Ti2IrPdCu2Al2 (P-4m2, no. 115); DFT-r2SCAN (remark: metallic, and in good metals electrons carry most of the heat); B/G: 3.39; longitudinal wave speed cL: 5.38 km/s; vt: 2.48 km/s; vm: 2.79 km/s; θ_Debye: 344 K; minimum lattice thermal conductivity: 0.99 W m-1 K-1